When triclinic ScAl31C16Se8S8 (space group P1) is calculated with r2SCANh, the unit cell volume (64 atoms) is 1017 Å³. When CdSc2Si2O8 (space group P-3c1) is calculated with PBE, the unit cell volume is 379.7 Å³ and the number of atoms in the cell is 26. We ran r2SCAN+U on tetragonal BaLaCuCoO5 (space group P4mm) and found that its unit cell volume (Z = 1) is 120.5 Å³. When triclinic Au(AsF6)F2 (space group P-1) is calculated with r2SCAN+rVV10, the unit cell volume (Z = 2) is 277.8 Å³ and the volume per atom is 13.89 Å³. When cubic Cs (space group Fm-3m) is calculated with PBE0, the unit cell volume is 487.7 Å³ and the number of atoms in the cell is 4. When TaNb (space group Cmme) is calculated with HSEsol, the unit cell volume is 140.7 Å³ and the number of formula units Z is 4. We ran r²SCAN on monoclinic HgZn3Te4 (space group Cm) and found that its unit cell volume is 483.4 Å³ and its number of formula units Z is 2. When corundum-type V2O3 (space group R-3c) is calculated with PET-OMat-S (machine-learned potential), the unit cell volume (hexagonal axes) is 321.8 Å³ and the number of formula units Z is 6. When In3GaAs4 (space group Pmm2) is calculated with MS0, the unit cell volume is 217.1 Å³ and the number of formula units Z is 1. We ran PBEsol on WRh (space group P-6m2) and found that its unit cell volume (Z = 1) is 29.07 Å³ and its volume per atom is 14.53 Å³. When tetragonal La2TiAu4O2 (space group I4/mmm) is calculated with r²SCAN, the unit cell volume is 375.1 Å³, the number of formula units Z is 2 and the volume per atom is 20.84 Å³. When triclinic C19H13BrO3S (space group P-1) is calculated with r2SCAN+rVV10, the unit cell volume is 743.7 Å³, the number of atoms in the cell is 74 and the volume per atom is 10.05 Å³. We ran r²SCAN on AuGa (space group Pnma) and found that its unit cell volume (Z = 4) is 141.9 Å³. When cubic YCo2Sn (space group Fm-3m) is calculated with HSE06 (remark: doubtful), the unit cell volume (16 atoms) is 292.4 Å³. When trigonal VTaNbC3 (space group P-3m1) is calculated with r²SCAN, the unit cell volume (12 atoms) is 125.6 Å³ and the volume per atom is 10.47 Å³. When OsTe2 (space group Pnnm) is calculated with PBEsol, the unit cell volume (Z = 2) is 136.6 Å³. We ran PBE on rhombohedral BiScO3 (space group R3c) and found that its unit cell volume (hexagonal axes) is 423.5 Å³ and its number of formula units Z is 6. When tetragonal LaFeN2 (space group I-42d) is calculated with r²SCAN, the unit cell volume (Z = 4) is 229.1 Å³. When orthorhombic ordered W1.5Mo0.5Co (space group Fmm2) is calculated with PET-OMat-S (machine-learned potential), the unit cell volume (24 atoms) is 339.3 Å³. When tetragonal AgCd2AlO4 (space group I-42m) is calculated with r2SCAN+rVV10, the unit cell volume (Z = 2) is 226.2 Å³ and the volume per atom is 14.14 Å³. We ran r2SCAN+SOC on Ga3AlP2Sb2 (space group P3m1) and found that its unit cell volume is 195.4 Å³ and its number of atoms in the cell is 8. When rhombohedral Fe7V6 (space group R-3m) is calculated with PET-OMat-S (machine-learned potential), the unit cell volume (hexagonal axes) is 467.3 Å³ and the number of formula units Z is 3. We ran r²SCAN on monoclinic Sr2Ca4TeSe5 (space group C2) and found that its unit cell volume is 690.5 Å³, its number of atoms in the cell is 24 and its volume per atom is 28.77 Å³. When monoclinic Be2ZnHg5S8 (space group C2) is calculated with MACE-MPA-0 (machine-learned potential), the unit cell volume is 707.5 Å³ and the number of formula units Z is 2.